Ba2WO2N2 (P21/c) by r2SCAN meta-GGA => magnetic moment per formula unit 0.00 μB
Na2RuBr6 (R-3) by optB88-vdW (remark: another spin order may be lower) => magnetic moment per formula unit 1.99 μB
Ba2SrFeS6 (I4/m) by r2SCAN meta-GGA (remark: another spin order may be lower) => magnetic moment per formula unit 3.99 μB
MoCr3O8 (P2/m) by GGA-PBE (remark: another spin order may be lower) => magnetic moment per formula unit 7.13 μB
NiAgCu3 (Cm) by HISS (remark: another spin order may be lower) => magnetic moment per formula unit 0.96 μB
NiCo4Pd (P3m1) by OFR2 (remark: another spin order may be lower) => magnetic moment per formula unit 7.74 μB
ZnCoVO4 (Imma) by r2SCAN+U => magnetic moment per formula unit 0.00 μB
FePd8Ni2 (C2/m) by N12 => magnetic moment per formula unit 7.14 μB